compound & symmetry & functional & L* (CIELAB colour) & CIE a* & b* & colour coordinate C* (CIELAB) \\
\hline
MnFeAlSi & Pmmm & r2SCAN meta-GGA & 77 & -1 & 2 & 2 \\
La$_{3}$Rh$_{4}$Ga$_{4}$ & C2/m & r2SCAN meta-GGA & 76 & 3 & 0.00 & 3 \\
TiSnAs & P4/nmm & r2SCAN meta-GGA & 76 & 0.00 & -2 & 2 \\
Mg4In3Al & P4/mmm & r2SCAN meta-GGA & 92 & -2 & -5 & 5 \\
Ca$_{4}$Pd$_{2}$Ag$_{3}$ & P$\bar{3}$m1 & r2SCAN meta-GGA & 86 & -5 & 16 & 17 \\
TaRu2P & Pnma & r2SCAN meta-GGA & 80 & 0.00 & -2 & 2 \\
ScPd$_{6}$Zn & P4/mmm & r2SCAN meta-GGA & 80 & -2 & -2 & 3 \\
Sc$_{3}$Rh$_{2}$Ga$_{4}$ & C2/m & r2SCAN meta-GGA & 76 & 2 & 4 & 4 \\